Calculated properties

a-O60Sc40, Cl-for-O substitution (Cl_O), averaged over sites by hybrid DFT (HSE06) (remark: this method missed its lab check; a learned potential made the glass; only 1 of 6 sites gave a value) → E_vert(0→+1) referenced to the valence band maximum 3.61 eV, vertical transition level (0 → +1), depth below the conduction band minimum 1.70 eV
a-O60Ga40, Zn-for-Ga substitution (Zn_Ga), averaged over sites by hybrid DFT (HSE06) (remark: this method missed its lab check; a learned potential made the glass; only 3 of 6 sites gave a value) → E_vert(-1→0) referenced to the valence band maximum 0.07 eV, vertical transition level (-1 → 0), depth below the conduction band minimum 3.72 eV
amorphous SiO2, Mo on Si's site, mean over sites by hybrid DFT (HSE06) (remark: this method missed its lab check; a learned potential made the glass; HSE06 spreads holes too much in silica; often inside a band) → E_vert(0→-1) referenced to the valence band maximum 7.50 eV, vertical transition level (0 → -1), depth below the conduction band minimum 0.00 eV
a-O62.5Al25Hf12.5, C-for-O substitution (C_O), averaged over sites by hybrid DFT (HSE06) (remark: this method missed its lab check; a learned potential made the glass; only 2 of 6 sites gave a value) → E_vert(0→-1) referenced to the valence band maximum 5.48 eV, vertical transition level (0 → -1), depth below the conduction band minimum 0.38 eV